DFT results

ordered KVBr₂.₅Cl₀.₅ in #38 | PBEsol (remark: not the ground state) | V/N: 28.0 Å³/atom
Ti2CoZn2 in I4/mmm | r2SCAN | optical absorption per unit volume of a small spherical particle in water between 400 and 700 nm: 12 μm²/μm³ | optical absorption per unit volume of a small spherical particle in water between 700 and 1350 nm: 4.8 μm²/μm³
Y3Pd in Pnma | r2SCAN | V/N: 28.3 Å³/atom
(N₂H₅)₂(C₂N₈) in #2 | r²SCAN with spin–orbit coupling | hole-band spin splitting: 0.00 meV | spin-splitting coefficient αVB: 0.00 eV Å | spin-splitting energy ΔE (CB): 0.00 meV | linear spin-splitting coefficient of the conduction band: 0.00 eV Å
NbPdAl in I4mm | r2SCAN | N(EF): 0.33 per eV per atom
Cu₂MgSiTe₃S in #8 | r²SCAN+rVV10 | Pugh ratio (K/G): 2.48 | longitudinal acoustic velocity: 4.32 km/s | transverse wave speed cT: 2.21 km/s | average speed of sound: 2.48 km/s | Debye temperature θD: 253 K | minimum lattice thermal conductivity κ_min: 0.57 W/m·K
Zr₃Mn₂Ag in #123 | r2SCAN | electric field gradient Vzz at Mn: -1.27 ×10²¹ V/m² | Mn-site field-gradient asymmetry parameter: 0.00 | magnitude of the Mn quadrupole coupling constant: 10.1 MHz | position of the highest-frequency peak in the manganese NQR spectrum: 3.04 MHz | electric field gradient Vzz at Ag: -6.73 ×10²¹ V/m² | Ag-site field-gradient asymmetry parameter: 0.00
ordered K₀.₅Li₀.₅Sn₂Br₅ in #97 | HSE06@PBE | theoretical energy band gap: 3.09 eV